formula  symmetry  functional  mean nearest-neighbour (NN) separation for bromine [angstrom]
Cs2TaBr3ClI2  Fmm2  r²SCAN  2.574
Rb₃KBr₂Cl₂F₄  Amm2  r²SCAN  2.236